First-principles data

r2SCAN with HSE06 band edges predicts that the point defect V$_{\mathrm{Li}}$ in LiTaO$_2$ (P6$_3$/mmc) (under the most favorable growth conditions for the defect) has a formation energy (E$_F$ = E$_g$/2) of -0.50 eV.